* C9H7NO4Zn in C2/c, N monovacancy, assuming phase equilibrium with the bulk decomposition products: r²SCAN+rVV10 with HSE06 band edges ΔEf(q = +1) with the Fermi energy at the VBM 1.53 eV, ΔEf(q = 0) with the Fermi energy at the VBM 2.22 eV, ΔEf(q = -1) with the Fermi energy at the VBM 5.32 eV
* OsGa3 in P42/mnm, Al on Ga's site, site 8j at 0.35 0.35 0.27, in the growth that favours it most: r²SCAN with HSE06 band edges ΔEf(q = 0) with the Fermi energy at the VBM 0.07 eV, ΔEf(q = -2) with the Fermi energy at the VBM 2.97 eV
* WO(P2O7) in C2/m, H interstitial, at the chemical potential limit most favorable to the defect: r²SCAN+rVV10 with HSE06 band edges (remark: further charges may be stable) ΔEf(q = +1) with the Fermi energy at the VBM -2.14 eV, ΔEf(q = 0) with the Fermi energy at the VBM 0.46 eV
* olivine-type Mg2SiS4, Ni on the Mg site, 4a (0, 0, 0), allowed μi giving the lowest defect ΔHf: r²SCAN with HSE06 band edges ΔEf(q = +2) with the Fermi energy at the VBM -0.63 eV, ΔEf(q = +1) with the Fermi energy at the VBM -0.60 eV, ΔEf(q = 0) with the Fermi energy at the VBM 0.15 eV, ΔEf(q = -1) with the Fermi energy at the VBM 3.39 eV, ΔEf(q = -2) with the Fermi energy at the VBM 7.15 eV
* zinc-blende magnesium selenide in F-43m, Mg monovacancy, at the chemical potential limit most favorable to the defect: r²SCAN+rVV10 with HSE06 band edges (remark: further charges may be stable) ΔEf(q = +3) with the Fermi energy at the VBM 1.19 eV, ΔEf(q = +2) with the Fermi energy at the VBM 0.97 eV, ΔEf(q = 0) with the Fermi energy at the VBM 3.10 eV, ΔEf(q = -1) with the Fermi energy at the VBM 3.65 eV, ΔEf(q = -2) with the Fermi energy at the VBM 5.96 eV
* Y6PdBr10 in P-1, Se on Br's site, site 2i at 0.45 0.82 0.09, in the growth that favours it most: r²SCAN+rVV10 with HSE06 band edges (remark: further charges may be stable) ΔEf(q = -1) with the Fermi energy at the VBM 0.54 eV
* w-BN in P63mc, P on N's site, in the growth that favours it most: r²SCAN with HSE06 band edges ΔEf(q = +2) with the Fermi energy at the VBM 5.11 eV, ΔEf(q = +1) with the Fermi energy at the VBM 4.94 eV, ΔEf(q = 0) with the Fermi energy at the VBM 5.58 eV
* Na3Tm2InSe6 in C2/m, H interstitial, at the chemical potential limit most favorable to the defect: r²SCAN+rVV10 with HSE06 band edges ΔEf(q = +1) with the Fermi energy at the VBM 0.41 eV, ΔEf(q = 0) with the Fermi energy at the VBM 2.14 eV, ΔEf(q = -1) with the Fermi energy at the VBM 3.65 eV
* Ge(SeO3)2 in Pa-3, Cl on O's site, in the growth that favours it most: r²SCAN with HSE06 band edges ΔEf(q = +1) with the Fermi energy at the VBM -0.10 eV, ΔEf(q = 0) with the Fermi energy at the VBM 2.75 eV, ΔEf(q = -1) with the Fermi energy at the VBM 6.83 eV
* Sr4Bi2O9 in P2_1/c, Cr on the Bi site, Wyckoff 4e, x = 0.33, y = 0.51, z = 0.84, equilibrated with the competing phases the compound would decompose into: r²SCAN with HSE06 band edges (remark: further charges may be stable) ΔEf(q = +1) with the Fermi energy at the VBM -1.00 eV, ΔEf(q = 0) with the Fermi energy at the VBM 0.49 eV
* Bi2MgO6 in P42/mnm, Mg on Bi's site, in equilibrium with the phases into which the crystal would decompose: r²SCAN with HSE06 band edges (remark: further charges may be stable) ΔEf(q = -2) with the Fermi energy at the VBM 6.33 eV, ΔEf(q = -3) with the Fermi energy at the VBM 8.16 eV
* HfS2 (hafnium(IV) sulfide) in R-3m, Cl on the S site, at the chemical potential limit most favorable to the defect: r²SCAN+rVV10 with HSE06 band edges ΔEf(q = +1) with the Fermi energy at the VBM -1.46 eV, ΔEf(q = 0) with the Fermi energy at the VBM 0.30 eV